First-principles data

According to DFT (r2SCAN), Sc5S6 [#12] has an interband ε2 (0.5 eV) of 4.7, an interband ε2 (0.75 eV) of 23, an interband ε2 (1 eV) of 8.0, an interband ε2 (1.25 eV) of 3.4, an interband ε2 (1.5 eV) of 2.0 and an interband ε2 (2 eV) of 1.1.
According to DFT (r2SCAN), IrRhFe6 [#123] has an interband ε2 (3 eV) of 16 and an interband ε2 (5 eV) of 6.9.
At the DFT (r2SCAN) level, Cd3Ho [#63] shows an interband ε2 (0.5 eV) of 61, an interband ε2 (0.75 eV) of 46, an interband ε2 (1 eV) of 32, an interband ε2 (1.25 eV) of 31, an interband ε2 (1.5 eV) of 24 and an interband ε2 (2 eV) of 15.
At the r2SCAN+rVV10 level, BiFeYLa2 [#123] shows an interband ε2 (0.5 eV) of 24, an interband ε2 (0.75 eV) of 11, an interband ε2 (1 eV) of 14, an interband ε2 (1.25 eV) of 16, an interband ε2 (1.5 eV) of 17 and an interband ε2 (2 eV) of 18.
According to r2SCAN+rVV10, HgGeSe [#12] has an interband ε2 (0.5 eV) of 0.44, an interband ε2 (0.75 eV) of 11, an interband ε2 (1 eV) of 12, an interband ε2 (1.25 eV) of 14, an interband ε2 (1.5 eV) of 13 and an interband ε2 (2 eV) of 9.7.
According to DFT (r2SCAN), Hf6CO [#12] has an interband ε2 (3 eV) of 12 and an interband ε2 (5 eV) of 7.7.
According to DFT (r2SCAN), Ga2Zn8Ag [#12] has an interband ε2 (0.5 eV) of 113, an interband ε2 (0.75 eV) of 103, an interband ε2 (1 eV) of 75, an interband ε2 (1.25 eV) of 74, an interband ε2 (1.5 eV) of 58 and an interband ε2 (2 eV) of 38.
According to DFT (r2SCAN), RhRuLa4 [#15] has an interband ε2 (0.5 eV) of 51, an interband ε2 (0.75 eV) of 43, an interband ε2 (1 eV) of 29, an interband ε2 (1.25 eV) of 28, an interband ε2 (1.5 eV) of 25 and an interband ε2 (2 eV) of 15.
According to DFT (r2SCAN), IrZrP [#62] has an interband ε2 (0.5 eV) of 30, an interband ε2 (0.75 eV) of 22, an interband ε2 (1 eV) of 17, an interband ε2 (1.25 eV) of 18, an interband ε2 (1.5 eV) of 24 and an interband ε2 (2 eV) of 28.
At the DFT (r2SCAN) level, AlZnNi3Y [#10] shows an interband ε2 (3 eV) of 8.2 and an interband ε2 (5 eV) of 5.4.
According to DFT (r2SCAN), Ni2Y5Se2 [#64] has an interband ε2 (0.5 eV) of 33, an interband ε2 (0.75 eV) of 30, an interband ε2 (1 eV) of 30, an interband ε2 (1.25 eV) of 22, an interband ε2 (1.5 eV) of 15 and an interband ε2 (2 eV) of 13.
At the DFT (r2SCAN) level, Mo2WV [#225] shows an interband ε2 (0.5 eV) of 27, an interband ε2 (0.75 eV) of 26, an interband ε2 (1 eV) of 37, an interband ε2 (1.25 eV) of 36, an interband ε2 (1.5 eV) of 33 and an interband ε2 (2 eV) of 26.
According to DFT (r2SCAN), RhMo4V5 [#123] has an interband ε2 (0.5 eV) of 150, an interband ε2 (0.75 eV) of 85, an interband ε2 (1 eV) of 69, an interband ε2 (1.25 eV) of 51, an interband ε2 (1.5 eV) of 39 and an interband ε2 (2 eV) of 27.
According to DFT (r2SCAN), TiZr [#51] has an interband ε2 (0.5 eV) of 44, an interband ε2 (0.75 eV) of 64, an interband ε2 (1 eV) of 49, an interband ε2 (1.25 eV) of 38, an interband ε2 (1.5 eV) of 30 and an interband ε2 (2 eV) of 29.
At the DFT (r2SCAN) level, In3Ag2CuLa3 [#189] shows an interband ε2 (0.5 eV) of 51, an interband ε2 (0.75 eV) of 44, an interband ε2 (1 eV) of 43, an interband ε2 (1.25 eV) of 33, an interband ε2 (1.5 eV) of 24 and an interband ε2 (2 eV) of 21.
According to DFT (r2SCAN), Sr2YPt9 [R-3m] has an interband ε2 (0.5 eV) of 77, an interband ε2 (0.75 eV) of 48, an interband ε2 (1 eV) of 41, an interband ε2 (1.25 eV) of 36, an interband ε2 (1.5 eV) of 37 and an interband ε2 (2 eV) of 20.
According to DFT (r2SCAN), Tc2Tb [#194] has an interband ε2 (0.5 eV) of 111, an interband ε2 (0.75 eV) of 91, an interband ε2 (1 eV) of 66, an interband ε2 (1.25 eV) of 51, an interband ε2 (1.5 eV) of 42 and an interband ε2 (2 eV) of 30.
At the DFT (r2SCAN) level, AuAg2PdMg4 [#166] shows an interband ε2 (3 eV) of 4.8 and an interband ε2 (5 eV) of 4.0.
At the DFT (r2SCAN) level, Cu2RhSc [#139] shows an interband ε2 (0.5 eV) of 28, an interband ε2 (0.75 eV) of 24, an interband ε2 (1 eV) of 22, an interband ε2 (1.25 eV) of 22, an interband ε2 (1.5 eV) of 24 and an interband ε2 (2 eV) of 22.
According to DFT (r2SCAN), Al2Cu5Ba [#71] has an interband ε2 (0.5 eV) of 80, an interband ε2 (0.75 eV) of 59, an interband ε2 (1 eV) of 44, an interband ε2 (1.25 eV) of 37, an interband ε2 (1.5 eV) of 28 and an interband ε2 (2 eV) of 8.4.
According to DFT (r2SCAN), Al4Au3PdY2 [#115] has an interband ε2 (3 eV) of 8.2 and an interband ε2 (5 eV) of 7.3.
According to DFT (r2SCAN), Ir5TaSc2B2 [#127] has an interband ε2 (0.5 eV) of 15, an interband ε2 (0.75 eV) of 11, an interband ε2 (1 eV) of 9.8, an interband ε2 (1.25 eV) of 12, an interband ε2 (1.5 eV) of 13 and an interband ε2 (2 eV) of 24.
According to DFT (r2SCAN), CoSbTe [Pmn21] has an interband ε2 (3 eV) of 24 and an interband ε2 (5 eV) of 8.4.
At the DFT (r2SCAN) level, GaBa3Sb2O9 [#164] shows an interband ε2 (0.5 eV) of 0.00, an interband ε2 (0.75 eV) of 0.00, an interband ε2 (1 eV) of 0.01, an interband ε2 (1.25 eV) of 5.8, an interband ε2 (1.5 eV) of 2.7 and an interband ε2 (2 eV) of 0.80.